Task: estimate the r²SCAN+U result for orthorhombic barium cobalt oxide BaCo2O4 (No. 36).
Answer: density 5.01 g/cm³ and energy above competing phases 49 meV/atom

Q: What does HSE06@PBE give for B1 BaS?
A: The computed band gap is 3.03 eV.
Measurements on it find a band gap of 3.8 eV (rock salt, indirect).

Task: estimate the r²SCAN+rVV10, harmonic result for Cs2SrH2F2 (I4/mmm).
Answer: lowest optical phonon at Γ (negative if imaginary) by r2SCAN 47 cm⁻¹, highest phonon at Γ without the LO shift by r2SCAN 941 cm⁻¹, lowest phonon among the waves that double the cell (negative if imaginary) by r2SCAN 20 cm⁻¹, most imaginary phonon (negative, or 0 if there is none) by r2SCAN 0 cm⁻¹, top of the phonon spectrum by r2SCAN 998 cm⁻¹ and mean phonon frequency by r2SCAN 260 cm⁻¹

Task: estimate the DFT (r2SCAN) result for orthorhombic MgAsP (No. 33).
Answer: density 2.89 g/cm³, energy above competing phases 97 meV/atom and cohesive energy 3.07 eV/atom